Calculated properties

compound & space group & theory & result \\
\hline
Co2F7Rb2Tl & No. 44 & r²SCAN+U & cell volume 376.3 Å³; number of formula units Z 2 \\
ZrZn3 & Pm-3m & PET-OMat-S (machine-learned potential) & cell volume (4 atoms) 67.47 Å³ \\
AgAu6Li & No. 65 & HSE06 hybrid DFT & cell volume (16 atoms) 273.6 Å³ \\
SnZnO2 & P21/m & rVV10 & cell volume 128.5 Å³; number of formula units Z 2 \\
AuCNb2 & No. 194 & PET-OMAD-S (machine-learned potential) & cell volume (8 atoms) 116.7 Å³ \\
PdSn4Y2Zn & No. 123 & PET-OMat-S (machine-learned potential) & cell volume 184.2 Å³; number of formula units Z 1 \\
Ti2NbZn3 & P4/mmm & r2SCAN meta-GGA & cell volume (Z = 1) 92.44 Å³ \\
ordered Cd0.25Hg0.75Te & No. 115 & WC & cell volume 277.1 Å³; number of atoms in the cell 8 \\
Ba4Mg3Al4O12 & I4/mmm & r2SCAN meta-GGA & cell volume 952.2 Å³; number of atoms in the cell 46 \\
Fe4Ni & No. 87 & EAM (force field) & cell volume 116.7 Å³; number of atoms in the cell 10 \\
HgNbTi2 & No. 123 & r2SCAN meta-GGA & cell volume 72.36 Å³; number of atoms in the cell 4; volume per atom 18.09 Å³ \\
AlPt & No. 123 & DFT-LDA & cell volume 28.12 Å³; number of atoms in the cell 2 \\
NY3Zn & No. 221 & TM & cell volume 107.0 Å³; number of formula units Z 1 \\
1T-platinum disulfide & - & PET-MAD (a learned potential that was trained on r²SCAN), at its own relaxed structure and not DFT's & cell volume 58.29 Å³; number of formula units Z 1 \\
Nb2Se3 & No. 11 & DFT (PBE) & cell volume (Z = 2) 206.0 Å³; volume per atom 20.60 Å³ \\
SrBrI & P3m1 & optB88-vdW & cell volume 122.9 Å³; number of formula units Z 1 \\
GeSn5Te7 & No. 12 & r²SCAN+rVV10 & cell volume (Z = 4) 1642 Å³ \\
AsBaCaCdP & No. 36 & PET-OMAD-S (machine-learned potential) & cell volume 531.8 Å³; number of formula units Z 4 \\
Na2TiF6 & P321 & r2SCAN meta-GGA & cell volume 369.4 Å³; number of atoms in the cell 27; volume per atom 13.68 Å³ \\
half-Heusler CoGeV & - & r2SCAN meta-GGA & cell volume (Z = 4) 163.6 Å³; volume per atom 13.63 Å³ \\
O7Sr3Zr2 & No. 68 & HSE06 hybrid DFT & cell volume 704.6 Å³; number of formula units Z 4 \\
Ag5Ca4Sr & No. 123 & r2SCAN meta-GGA & cell volume 258.6 Å³; number of formula units Z 1 \\
perovskite BaZrS3 & Pnma & r²SCAN+rVV10 & cell volume 497.2 Å³; number of atoms in the cell 20; volume per atom 24.86 Å³ \\
AlCuRu & No. 216 & PET-MAD-S 1.6 (machine-learned potential) & cell volume (Z = 4) 178.0 Å³; volume per atom 14.84 Å³ \\